NiAgSn₆ (space group R3̄, #148); DFT-r2SCAN; ΔEf: 0.10 eV/atom